At the r²SCAN level, tetragonal BaNb5O8 in P4/m, #83 shows a formation energy from the elements of -2.72 eV atom⁻¹.